{"formula": "a-SiO2/mostly crystalline HfO2 interface with a 50/50 P/W mixed-oxide layer", "xc": "r2SCAN with HSE06's opening", "remark": "a learned potential made the glass", "computed slab band-gap energy [eV]": 3.658}
{"formula": "amorphous SiO2/largely crystalline HfO2 with an oxide layer of 75% Sr and 25% Ti", "xc": "r2SCAN with HSE06's opening", "remark": "a learned potential made the glass", "computed slab band-gap energy [eV]": 4.479}
{"formula": "a-SiO2/mostly crystalline HfO2 interface with a 50/50 Ba/Th mixed-oxide layer", "xc": "r2SCAN with HSE06's opening", "remark": "a learned potential made the glass", "computed slab band-gap energy [eV]": 4.877}